Task: estimate the PET-OMat-S (machine-learned potential) result for AlFeB2O6 (R-3) (remark: not the ground state).
Answer: volume of the unit cell (hexagonal axes) 261.0 Å³ and number of atoms in the cell 30

Q: What does PET-OMat-S (machine-learned potential) give for TiTaGe2Si2 (F222)?
A: The cell volume V is 369.5 Å³, the number of atoms in the cell is 24 and the volume per atom is 15.40 Å³.

Task: estimate the PET-OMat-S+D3(BJ) (machine-learned potential) result for SiGe2N4 (Imma).
Answer: unit-cell volume 262.8 Å³, number of atoms in the cell 28 and volume per atom 9.386 Å³

Q: What does MACE-MPA-0 (machine-learned potential) give for Li3SbO4 (I4/mmm)?
A: The unit cell volume is 153.4 Å³ and the number of formula units Z is 2.

Q: What does GGA-PBEsol give for Ir2Hg5 (C2/m)?
A: The cell volume V (Z = 2) is 303.8 Å³ and the volume per atom is 21.70 Å³.

Task: estimate the r²SCAN result for HgSi2O5 (P21/c).
Answer: cell volume V (Z = 4) 485.1 Å³ and volume per atom 15.16 Å³

Q: What does r²SCAN give for BeBCN3 (P63/m)?
A: The unit cell volume is 113.9 Å³, the number of atoms in the cell is 12 and the volume per atom is 9.490 Å³.

Q: What does GGA-PBEsol give for Os2Rh5Cu (I4/mmm)?
A: The unit-cell volume is 214.7 Å³ and the number of formula units Z is 2.

Q: What does PET-OMat-S (machine-learned potential) give for Zr6FeTe2 (P-62m)?
A: The unit cell volume (Z = 1) is 191.6 Å³ and the volume per atom is 21.29 Å³.

Task: estimate the r²SCAN result for MgZrIr2 (P4/mmm).
Answer: cell volume (4 atoms) 65.44 Å³

Task: estimate the r²SCAN result for Ta2NbV3C3 (P3m1).
Answer: cell volume (9 atoms) 111.6 Å³ and volume per atom 12.40 Å³

Task: estimate the r²SCAN result for TaIr3Pd2 (P-3m1).
Answer: cell volume V 356.6 Å³, number of formula units Z 4 and volume per atom 14.86 Å³

Task: estimate the r²SCAN result for CsKTe (F-43m).
Answer: volume of the conventional unit cell (12 atoms) 643.9 Å³

Task: estimate the BLYP result for Sc2PI3 (P4/mmm).
Answer: cell volume (6 atoms) 191.8 Å³ and volume per atom 31.97 Å³

Task: estimate the vdW-DF2 result for Ta2NiS5 (tantalum nickel sulfide) (Cmcm).
Answer: volume of the conventional unit cell (32 atoms) 697.0 Å³ and volume per atom 21.78 Å³

Q: What does r2SCAN+D4 give for GaTe (R3m)?
A: The unit cell volume (hexagonal axes) is 367.7 Å³ and the number of atoms in the cell is 12.

Q: What does r2SCAN+SOC give for SrScAu2Ga2 (P-3m1)?
A: The unit-cell volume is 129.0 Å³ and the number of atoms in the cell is 6.

Task: estimate the r2SCAN+rVV10 result for BaTeF6 (R-3m).
Answer: unit cell volume (hexagonal axes) 376.8 Å³, number of atoms in the cell 24 and volume per atom 15.70 Å³

Q: What does PW91 give for Cu (Fm-3m)?
A: The conventional cell volume (4 atoms) is 47.11 Å³ and the volume per atom is 11.78 Å³.

Q: What does GGA-PBEsol give for HfN (P63/mmc)?
A: The cell volume is 47.58 Å³, the number of formula units Z is 2 and the volume per atom is 11.89 Å³.

Q: What does MACE-MPA-0+D3(BJ) (machine-learned potential) give for SrLaZnNbO6 (F-43m)?
A: The unit cell volume is 517.3 Å³, the number of atoms in the cell is 40 and the volume per atom is 12.93 Å³.

Task: estimate the r2SCAN+U result for CuMn(PO4)2 (P1).
Answer: unit cell volume 410.8 Å³ and number of atoms in the cell 36

Q: What does r²SCAN give for Sr2(PO4)I (P21/c)?
A: The unit cell volume (Z = 4) is 639.4 Å³.

Task: estimate the PET-OMAD-S (machine-learned potential) result for Na8S3O (Pm-3m).
Answer: cell volume 247.7 Å³, number of formula units Z 1 and volume per atom 20.65 Å³